Calculated properties

Task: estimate the r²SCAN+U result for FFeO3Te [P2_1/c].
Answer: unit cell volume (Z = 4) 323.0 Å³

Task: estimate the DFT (r2SCAN) result for As4B3Ga2N [R3m].
Answer: unit cell volume (hexagonal axes, 30 atoms) 470.2 Å³

Q: What does r²SCAN+rVV10 give for AgAu2Te4 [I41/a]?
A: The unit cell volume is 752.1 Å³ and the number of atoms in the cell is 28.

Task: estimate the DFT (r2SCAN) result for GdPtAs [P63mc].
Answer: unit cell volume (Z = 2) 124.0 Å³

Task: estimate the PET-OMAD-S (machine-learned potential) result for As5GaIn4 [Imm2].
Answer: unit cell volume 542.0 Å³, number of formula units Z 2 and volume per atom 27.10 Å³

Task: estimate the hybrid DFT (HSE06) result for AgNb6Ta [Pm-3].
Answer: unit cell volume (8 atoms) 144.0 Å³

Task: estimate the DFT-PBE result for TiAs [P63/mmc].
Answer: unit cell volume 139.6 Å³ and number of atoms in the cell 8

Q: What does r²SCAN+rVV10 give for CsNbSe3 [Cmc2_1]?
A: The unit cell volume is 603.6 Å³, the number of atoms in the cell is 20 and the volume per atom is 30.18 Å³.

Task: estimate the DFT (r2SCAN) result for AlO9P3 [P-3c1].
Answer: unit cell volume 962.5 Å³, number of atoms in the cell 78 and volume per atom 12.34 Å³

Q: What does r²SCAN+D4 give for SSeZr [P3m1]?
A: The unit cell volume is 73.89 Å³ and the number of formula units Z is 1.

Q: What does DFT (r2SCAN) give for Ca4OS3 [Pmn21]?
A: The unit cell volume (Z = 2) is 402.6 Å³.

Task: estimate the PET-OMat-S+D3(BJ) (machine-learned potential) result for CdCl8Hg3 [P-42m].
Answer: unit cell volume 334.2 Å³ and number of formula units Z 1

Task: estimate the DFT (r2SCAN) result for AuRb3Si4 [Pmmn].
Answer: unit cell volume (16 atoms) 512.0 Å³ and volume per atom 32.00 Å³

Q: What does DFT (r2SCAN) give for O31Ta4W7 [Cm]?
A: The unit cell volume is 1166 Å³ and the number of formula units Z is 2.

Q: What does DFT (r2SCAN) give for PtSiZn [Pnma]?
A: The unit cell volume (Z = 4) is 178.1 Å³.

Task: estimate the SevenNet-0 (machine-learned potential) result for CoFe2Ni [Pmmm].
Answer: unit cell volume 45.50 Å³ and number of atoms in the cell 4

Task: estimate the DFT (LDA) result for Ti [Fm-3m].
Answer: unit cell volume (4 atoms) 64.30 Å³

Q: What does DFT (r2SCAN) give for Hf3O8Zr [P-4m2]?
A: The unit cell volume is 132.2 Å³, the number of formula units Z is 1 and the volume per atom is 11.02 Å³.

Task: estimate the rMS-RPBEl result for AlCu4ScTiZn [P4/mmm].
Answer: unit cell volume (8 atoms) 112.2 Å³

Task: estimate the MACE-MPA-0 (machine-learned potential) result for Fe2PtTa [I-4m2].
Answer: unit cell volume (Z = 2) 113.8 Å³ and volume per atom 14.22 Å³

Q: What does r²SCAN+rVV10 give for Br2LuNdO2 [P4mm]?
A: The unit cell volume (6 atoms) is 121.8 Å³.

Task: estimate the DFT (r2SCAN) result for Ni8RhTi2 [C2/m].
Answer: unit cell volume 253.1 Å³ and number of formula units Z 2

Task: estimate the PET-OMat-S (machine-learned potential) result for half-Heusler CoMnSb [F-43m].
Answer: unit cell volume 196.6 Å³ and number of atoms in the cell 12

Task: estimate the MACE-MPA-0 (machine-learned potential) result for NPtTi3 [Pm-3m].
Answer: unit cell volume (5 atoms) 68.63 Å³